First-principles data

Compound  Space group  Functional  Remark  net magnetisation per formula unit [μ_B]
Lu2Mn3Fe  R-3m  DFT-PBEsol  other calculations of this phase find no net moment  2.72
FePt2Cd  P4/mmm  N12  other calculations of this phase find no net moment  3.40
As2 Cl9 Cs3  No. 164  r2SCAN+rVV10  -  0.00
Co1 Fe5 Ni1  No. 8  DFT-PBEsol  another spin order may be lower  15.17
CuSO4·5H2O  P-1  rev-vdW-DF2  -  1.00
C18H22NiO14  No. 2  r2SCAN+rVV10  -  0.00
TaVN2  P4/mmm  DFT-PBEsol  another spin order may be lower  0.62
CuS2  P-421m  r2SCAN+rVV10  -  0.00
As2 Ba2 Hg1  No. 64  r2SCAN+rVV10  -  0.00
Mn3 Nb6 O11  No. 164  r2SCAN+U  the magnetic order is undecided  0.00
Ni1 Sb2 Te5  No. 139  r2SCAN+rVV10  -  0.00
TlInS2-III  P63/mmc  r2SCAN+rVV10  -  0.00
Ac1 Sn2  No. 63  DFT-PBE  -  0.00
Mg4 Mn1 Se4 Te1  No. 82  PBEsol0  another spin order may be lower  5.0
CsAgBr3  I4/mmm  DFT-r2SCAN  -  0.00
Co1 H4 Ni3  No. 221  vdW-DF-cx  other calculations of this phase find no net moment  0.76
Ga2 In1 Sb3  No. 9  r2SCAN+rVV10  -  0.00
Au1 Ta5  No. 65  DFT-PBEsol  -  0.00
Ba2H2Te  I4/mmm  r2SCAN+rVV10  -  0.00
Be1 Ca1 H4  No. 88  DFT-r2SCAN  -  0.00
C1 Ga2 V3  No. 213  DFT-r2SCAN  -  0.00
Mn1 Sb2 Sr1  No. 44  r2SCAN+rVV10  -  0.00
Al2 Ir1 Si1 Th1  No. 107  DFT-r2SCAN  -  0.00
full-Heusler ScPd2Sn  -  DFT-r2SCAN  -  0.00